First-principles data

| formula | symmetry | case | theory | remark | result |
|---|---|---|---|---|---|
| Rh2ZnSn4 | R-3m | Ag substituting for Zn, 1 in 4 | AM05 | - | density of states within about 0.4 eV of the Fermi energy 0.431 states/eV per atom |
| CuGaI3Cl | P1, triclinic | - | r²SCAN+rVV10 shifted to the HSE06 gap | - | refractive index (589 nm, 27° from c) 2.11; refractive index at 589 nm in a direction 38° from the b axis 2.21; refractive index at 589 nm in a direction 62° from the a axis 2.24 |
| bismuth indium niobium oxide (BiInNbO6) | P42nm, tetragonal | - | DFT-r2SCAN | - | closest Nb–O contact distance 1.93 Å; closest In–O contact distance 2.14 Å; closest Bi–O contact distance 2.19 Å |
| VCo2NiSi5 | Imm2 | (100) surface, 7.5 Å film | DFT-r2SCAN | - | average nearest-neighbour interatomic distance 2.270 Å; slab thickness d between the centres of the outermost atoms 5.720 Å; minimum nearest-neighbour distance 2.198 Å |
| Sr-Ca-Ag compound SrCa2Ag2 | P4/mbm, tetragonal | - | DFT-r2SCAN | metallic, and in good metals electrons carry most of the heat | Pugh's ductility index (B/G) 2.77; P-wave velocity V_P 3.27 km/s; transverse speed of sound 1.61 km/s; Debye sound velocity v_D 1.81 km/s; characteristic Debye temperature Θ 173 K; theoretical minimum κ_L 0.37 W/mK |
| MgSe (magnesium selenide) | I4/m, tetragonal | - | r²SCAN+rVV10 | - | Se 4p electron count per atom (filled states) 5.4; occupied Se 4p band centre relative to the VBM -1.31 eV |
| ZrMo2O8 (zirconium(IV) molybdate) | P-3m1, trigonal | +2% uniaxial strain along [1-100] | r²SCAN+D3(BJ) | doubtful: it relaxed to a cell whose proportions differ from the given one's by over 8% | effective mass of electrons 0.88 m_e |
| Bi2S3 | C2/m | electrons | HSE06+SOC | - | S (300 K, doping 1e+18 cm⁻³) -334 uV/K; S (300 K, doping 1e+19 cm⁻³) -155 uV/K; S (300 K, doping 1e+20 cm⁻³) -51 uV/K |
| SrCa7Mn7CrO21 | P1, triclinic | - | DFT-HSE06 | - | max abs(m) in Mn atomic spheres 3.36 μ_B; max abs(m) in Cr atomic spheres 1.54 μ_B |
| Sc-Ag-Zn compound ScAgZn2 | Fm-3m, cubic | hafnium substitutional on scandium (Hf_Sc), 1 in 8 | DFT-r2SCAN | - | substitutional energy 0.75 eV |
| Ni-Ga-Sn compound Ni6GaSn | P-6m2, hexagonal | - | DFT-r2SCAN | metallic, and in good metals electrons carry most of the heat | Pugh's ductility index (B/G) 2.42; P-wave velocity V_P 5.58 km/s; transverse speed of sound 2.88 km/s; Debye sound velocity v_D 3.23 km/s; characteristic Debye temperature Θ 421 K; theoretical minimum κ_L 1.2 W/mK |
| Sc-Ni-Rh-Al compound Sc2NiRhAl4 | Amm2, orthorhombic | - | DFT-r2SCAN | - | closest Ni–Al contact distance 2.43 Å; closest Rh–Al contact distance 2.50 Å; closest Sc–Ni contact distance 2.63 Å; closest Sc–Rh contact distance 2.65 Å |
| substitutional As on the Si site at the NiSi(101)/Si(111) interface | - | 1.95×10¹⁴ per cm² | DFT-HSE06 | a lone dopant may differ; an idealized interface; the same calculation in r2SCAN failed its lab check | site energy w.r.t. the main interface site (substitutional, bulk-like Si) 1.08 eV; E(Si site, 3rd atomic layer of Si) − E(main interface site) 0.84 eV; energy change on moving the impurity from the main interface site to the Si site in the first atomic layer of NiSi 0.00 eV; energy at the Si site in bulk NiSi relative to the main interface site 1.09 eV |
| CdGeN2 | Pna21 | - | DFT-HSE06 | - | calculated band-gap energy 2.30 eV |
| CaAlSiN3 (calcium aluminum silicon nitride) | P21, monoclinic | electron transport | HSE06+SOC | - | S (900 K, doping 1e+18 cm⁻³) -656 uV/K; S (900 K, doping 1e+19 cm⁻³) -458 uV/K; S (900 K, doping 1e+20 cm⁻³) -265 uV/K; S (900 K, doping 1e+21 cm⁻³) -115 uV/K |
| Rb3AuGe4 | Pmmn | on the lattice of Cs3AuGe4 | DFT-r2SCAN | doubtful | orientationally averaged effective hole mass (harmonic average) 0.578 m_e |
| copper scandium telluride (CuScTe2) | R3m, rhombohedral | electron transport | HSE06+SOC | - | S (300 K, doping 1e+18 cm⁻³) -565 uV/K; S (300 K, doping 1e+19 cm⁻³) -368 uV/K; S (300 K, doping 1e+20 cm⁻³) -180 uV/K; S (300 K, doping 1e+21 cm⁻³) -51 uV/K |
| Sr4Pt3Zn | Pmm2 | - | DFT-r2SCAN | - | Bader partial charge averaged over Sr sites 1.33 e; Bader partial charge averaged over Pt sites -1.57 e; Bader partial charge averaged over Zn sites -0.60 e |
| sodium cadmium hydride (Na3CdH5) | I4/mcm, tetragonal | - | DFT-PBEsol | - | frequency of the lowest Γ-point optical mode (negative values denote imaginary frequencies) -184.3 cm^-1; orientationally averaged electronic relative permittivity ε_r,∞ 3.808; polarization-averaged long-wavelength refractive index 1.951; birefringence (n_e − n_o) 0.021 |
| Ba2GaSnAs | P21/m | - | r²SCAN+rVV10 | - | mean phonon frequency 105 cm^-1; Θ_D from the first moment of the phonon DOS 201 K; widest phononic band gap 79 cm^-1; zero-point energy 19.5 meV per atom; c_V(298 K) 0.226 J/g·K |
| ZrCrV4C2 | C2/m | 2 + 2 superlattice | AM05 | - | density of states within about 0.4 eV of the Fermi energy 0.715 states/eV per atom |
| Sr3Co(CN)3 | P63/m, hexagonal | - | r²SCAN+rVV10 | - | cell volume per atom 17.4 Å^3/atom |
| hafnium zirconium niobium nitride (HfZrNbN2) | R3m, rhombohedral | - | DFT-HSE06 | - | formation energy -1.42 eV atom⁻¹ |
| copper arsenide (Cu5As) | Cmmm, orthorhombic | - | DFT-r2SCAN | - | cell volume per atom 12.3 Å^3/atom |